Calculated properties

According to DFT (r2SCAN), K₄U₃O₈(AsO₄)₂ (P2₁/c, #14) has an electron density of states mass of 25 m_e, an effective density of conduction states at 300 K of 3.2e+21 per cm³, a distance to the next conduction band of 0.00 eV, a hole mass of 11 m_e, a hole density of states mass of 12 m_e and an effective density of valence states at 300 K of 1.1e+21 per cm³.
According to r2SCAN+rVV10, tetraindium triselenide (Pnnm, #58) has an electron density of states mass of 0.21 m_e, an effective density of conduction states at 300 K of 2.5e+18 per cm³, a distance to the next conduction band of 0.14 eV, a hole mass of 0.26 m_e, a hole density of states mass of 0.52 m_e and an effective density of valence states at 300 K of 9.3e+18 per cm³.
At the r2SCAN+U level, RbCeScCl₆ (C2/c, #15) shows an electron density of states mass of 11 m_e, an effective density of conduction states at 300 K of 9e+20 per cm³, a distance to the next conduction band of its spin of 0.00 eV, a distance to the conduction bottom of the other spin of 0.57 eV, a hole mass of 7.3 m_e and a hole density of states mass of 4.2 m_e.
At the DFT (r2SCAN) level, KAg₃Mn(CN)₆ (P312, #149) shows an electron density of states mass of 0.76 m_e, an effective density of conduction states at 300 K of 1.6e+19 per cm³, a distance to the next conduction band of its spin of 0.00 eV, a hole mass of 12 m_e, a hole density of states mass of 8.9 m_e and an effective density of valence states at 300 K of 6.7e+20 per cm³.
At the r2SCAN+rVV10 level, C₁₂H₁₃F₃N₂O₅ (P1, #1) shows an electron density of states mass of 5.5 m_e, an effective density of conduction states at 300 K of 3.2e+20 per cm³, a distance to the next conduction band of 0.16 eV, a hole mass of 14 m_e, a hole density of states mass of 13 m_e and an effective density of valence states at 300 K of 1.1e+21 per cm³.
At the DFT (r2SCAN) level, Rb₂U₃OsO₁₂ (C2/m, #12) shows an electron density of states mass of 11 m_e, an effective density of conduction states at 300 K of 9.6e+20 per cm³, a distance to the next conduction band of its spin of 0.00 eV, a hole density of states mass of 20 m_e, an effective density of valence states at 300 K of 2.3e+21 per cm³ and a distance to the next valence band of its spin of 0.56 eV.
According to r2SCAN+rVV10, Rb₂AgPa₂Se₆ (C2/m, #12) has an electron density of states mass of 10 m_e, an effective density of conduction states at 300 K of 8.4e+20 per cm³, a distance to the next conduction band of its spin of 0.00 eV, a distance to the conduction bottom of the other spin of 0.27 eV, a hole density of states mass of 12 m_e and an effective density of valence states at 300 K of 1.1e+21 per cm³.
At the r2SCAN+rVV10 level, W₂MoSe₂S₄ (P-6m2, #187) shows an electron density of states mass of 1.9 m_e, an effective density of conduction states at 300 K of 6.7e+19 per cm³, a distance to the next conduction band of 0.00 eV, a hole mass of 0.84 m_e, a hole mass within layers of 0.84 m_e and a hole density of states mass of 0.80 m_e.
According to DFT (r2SCAN), Fr₂TlF₃ (Cmcm, #63) has an electron density of states mass of 0.64 m_e, an effective density of conduction states at 300 K of 1.3e+19 per cm³, a distance to the next conduction band of 1.05 eV, a hole mass of 0.85 m_e, a hole density of states mass of 1.0 m_e and an effective density of valence states at 300 K of 2.7e+19 per cm³.
At the r2SCAN+rVV10 level, C₈H₁₀FeN₄O₆S₂ (P-1, #2) shows an electron density of states mass of 4.0 m_e, an effective density of conduction states at 300 K of 2e+20 per cm³, a distance to the next conduction band of its spin of 0.23 eV, a distance to the conduction bottom of the other spin of 0.46 eV, a hole density of states mass of 17 m_e and an effective density of valence states at 300 K of 1.7e+21 per cm³.
According to r2SCAN+rVV10, AgCuI₂ (Pmn2₁, #31) has an electron density of states mass of 0.19 m_e, an effective density of conduction states at 300 K of 2e+18 per cm³, a distance to the next conduction band of 1.36 eV, a hole mass of 0.98 m_e, a hole density of states mass of 2.0 m_e and an effective density of valence states at 300 K of 7.2e+19 per cm³.
According to r2SCAN+rVV10, CaIn₂Te₄ (I-4, #82) has an electron density of states mass of 0.49 m_e, an effective density of conduction states at 300 K of 8.6e+18 per cm³, a distance to the next conduction band of 0.47 eV, a hole mass of 1.7 m_e, a hole density of states mass of 4.3 m_e and an effective density of valence states at 300 K of 2.3e+20 per cm³.
According to DFT (r2SCAN), AgCuF₃ (P2₁/c, #14) has an electron density of states mass of 12 m_e, an effective density of conduction states at 300 K of 1.1e+21 per cm³, a distance to the next conduction band of its spin of 0.00 eV, a hole mass of 8.3 m_e, a hole density of states mass of 9.8 m_e and an effective density of valence states at 300 K of 7.7e+20 per cm³.